{"compound": "HfZr4Hg", "space_group": "P4/mmm", "method": "PET-OMat-S (machine-learned potential)", "formation energy from the elements [eV atom⁻¹]": -0.05}